Computed values

With r2SCAN+U, we obtain for BaPuO2 (space group R-3m, #166) a volume of 18 Å³/atom.
Calculations on cubic YB12 (111) grown on fcc Cu (111), fit 2 with r2SCAN+rVV10 yield a shortest distance across of 2.07 Å.
Calculations on ZrMo2O8 (space group Pmn21, #31) (uniaxially strained by +2% along [010]) with DFT-PBEsol (remark: without LO-TO splitting) yield a highest zone-center phonon frequency of 997 cm-1.
With DFT (r2SCAN), we obtain for W4Mo3 (space group C2/m) a states at the Fermi level of 0.47 per eV per atom.
With DFT (r2SCAN), we obtain for Sr2CuIO6 (space group I4/m, #87) a magnetisation of 0.009 T and a spin polarisation at Fermi level of -71 %.
Calculations on TlPH2Se2 (space group C2/m, #12) with r2SCAN+rVV10 yield a hole density of states mass of 2.9 m_e, an effective density of valence states at 300 K of 1.2e+20 per cm³ and a distance to the next valence band of 0.06 eV.
Calculations on W3Ru (space group Immm, #71) with hybrid DFT (HSE06) (remark: without LO-TO splitting) yield a highest zone-center phonon frequency of 213 cm-1.
With r2SCAN+SOC, we obtain for MgNi2Ga (space group Fm-3m, #225) (same cell size and shape as MgPd2Ga) a density of states within about 0.2 eV of the Fermi level of 0.647 states/eV per atom, a largest spin moment on one atom of 0.356 μB and a largest orbital moment on one atom, in size of 0.031 μB.
Calculations on Si_Al in Ca2Al2Hf2O9 (space group Pbcn, #60) (at the chemical potential limit most favorable to the defect) with r2SCAN with HSE06 band edges yield a formation energy with Fermi level at valence band top (charge +1) of -4.17 eV and a formation energy with Fermi level at valence band top (charge -1) of 8.23 eV.
With DFT (r2SCAN), we obtain for TiMn3Ir2Al2 (space group P-4m2, #115) an electrons per atom (filled shells, Al 3p) of 2.6 and a band centre from the Fermi level (filled shells, Al 3p) of -3.89 eV.
With r2SCAN+rVV10 with HSE06 band edges, we obtain for V_Mg in Cu2MgSnTe4 (space group I-4, #82) (remark: further charges may be stable) a unpaired electrons (charge -1) of 1 and a unpaired electrons (charge -2) of 0.00.
With HSE06 with spin–orbit coupling, we obtain for mobile electrons in BaSrHfSnO6 (space group F-43m, #216) a Seebeck coefficient at 600 K (doping 1e+18 per cm³) of -450 μV/K, a Seebeck coefficient at 600 K (doping 1e+19 per cm³) of -256 μV/K and a Seebeck coefficient at 600 K (doping 1e+20 per cm³) of -95 μV/K.